Simulation summary

Task: estimate the r2SCAN result for InZnBiS4 in #74 (for T = 300 K).
Answer: median mean free path (MFP) of heat-conducting phonons 80 nm, median group velocity of heat-carrying phonons 2.1 km s⁻¹ and thermal-conductivity-weighted median phonon lifetime 35 ps

Q: What does HSE06 give for MgCd3Se4 in P3m1?
A: The calculated maximum bandgap in the neighbourhood of the Fermi energy is 1.906 eV and the calculated occupied-unoccupied gap is 1.906 eV.

Q: What does r²SCAN+rVV10 give for Rh3SrGe2 in #191?
A: The magnetic moment is 0.00 μB per atom.

Task: estimate the r²SCAN+U result for Li2VO(SO4)2 in I4cm.
Answer: shortest S–O bond length 1.44 angstrom, shortest V–O bond length 1.58 angstrom and shortest Li–O bond length 1.85 angstrom

Task: estimate the PET-MAD-S 1.6 (machine-learned potential) result for La3CuAl3Ge2 in P-62m.
Answer: volume 22.7 A^3/atom

Q: What does r2SCAN give for V2RbIO8 in #12?
A: The b-axis electron effective mass is 0.63 m₀, the electron m* (∥ a) is 0.97 m₀ and the effective electron mass along c* is 36 m₀.

Task: estimate the isotropic Eliashberg theory in r²SCAN result for Ti2SiC MAX phase.
Answer: superconducting critical temperature Tc (isotropic Migdal–Eliashberg, r2SCAN) 0.3 K

Q: What does optB88-vdW give for Al3NP2 in #156?
A: The lowest optical phonon frequency at Γ (imaginary shown as negative) is 92.91 cm^-1.